Simulation summary

* Ca$_{0.5}$Pb$_{0.5}$TiO$_3$/KTa$_{0.5}$Nb$_{0.5}$O$_3$ heterojunction, strained to KTa$_{0.5}$Nb$_{0.5}$O$_3$ (001): a dielectric-dependent hybrid+SOC valence-band edge of the first layer above that of the second layer 1.257 eV, calculated band gap E$_g$ of the first layer 2.355 eV, calculated band gap E$_g$ of the second layer 3.288 eV
* Al0.9375Ga0.0625P0.8125Sb0.1875/Hg0.125Zn0.875S0.875Te0.125 on GaAs(110): HSE06+SOC valence-band edge of the first layer above that of the second layer 0.574 eV, calculated band gap E$_g$ of the first layer 1.648 eV, calculated band gap E$_g$ of the second layer 1.994 eV
* InAlP (43.75% In)/AlGaAs (87.5% Al) heterojunction, strained to GaAs (110): HSE06+SOC valence-band edge of the first layer above that of the second layer -0.338 eV, calculated band gap E$_g$ of the first layer 2.196 eV, calculated band gap E$_g$ of the second layer 1.961 eV
* La0.5Bi0.5Al0.5Sc0.5O3/YScO3 on KTaO3(001): a dielectric-dependent hybrid+SOC valence-band edge of the first layer above that of the second layer 0.650 eV, calculated band gap E$_g$ of the first layer 3.94 eV, calculated band gap E$_g$ of the second layer 6.53 eV
* CdS0.5Se0.5/InAs on CdS0.625Te0.375(110): HSE06+SOC valence-band edge of the first layer above that of the second layer -0.996 eV, calculated band gap E$_g$ of the first layer 1.539 eV, calculated band gap E$_g$ of the second layer 0.249 eV
* Si0.09375Ge0.90625/GaAs0.75P0.125Sb0.125 on Ge(110): HSE06+SOC valence-band edge of the first layer above that of the second layer 0.378 eV, calculated band gap E$_g$ of the first layer 0.749 eV, calculated band gap E$_g$ of the second layer 1.197 eV
* InAlSb (62.5% In)/Hg$_{0.125}$Zn$_{0.125}$Mg$_{0.75}$Te heterojunction, strained to InSb (110): HSE06+SOC valence-band edge of the first layer above that of the second layer 1.031 eV, calculated band gap E$_g$ of the first layer 0.428 eV, calculated band gap E$_g$ of the second layer 2.079 eV
* In$_{0.25}$Al$_{0.6875}$Ga$_{0.0625}$N/AlGaN (25% Al) heterojunction, strained to GaN (10$\bar{1}$0): HSE06+SOC (remark: this method failed a lab check: barrier for holes) valence-band edge of the first layer above that of the second layer -0.141 eV
* AlAs/In$_{0.1875}$Al$_{0.8125}$As$_{0.1875}$P$_{0.8125}$ heterojunction, strained to GaAs (001): HSE06+SOC valence-band edge of the first layer above that of the second layer 0.238 eV, calculated band gap E$_g$ of the first layer 1.971 eV, calculated band gap E$_g$ of the second layer 1.992 eV
* KTa$_{0.75}$Sb$_{0.25}$O$_3$/Sr$_{0.5}$Ca$_{0.5}$SnO$_3$ heterojunction, strained to SrTiO$_3$ (001): a dielectric-dependent hybrid+SOC valence-band edge of the first layer above that of the second layer 0.138 eV, calculated band gap E$_g$ of the first layer 4.285 eV, calculated band gap E$_g$ of the second layer 4.999 eV
* Ge/In$_{0.4375}$Al$_{0.0625}$Ga$_{0.5}$P heterojunction, strained to GaAs (110): HSE06+SOC valence-band edge of the first layer above that of the second layer 1.027 eV, calculated band gap E$_g$ of the first layer 0.711 eV, calculated band gap E$_g$ of the second layer 2.045 eV
* InAlN (6.25% In)/AlGaN (43.75% Al) heterojunction, strained to GaN (0001): HSE06+SOC (remark: this method failed a lab check: barrier for holes) valence-band edge of the first layer above that of the second layer -0.268 eV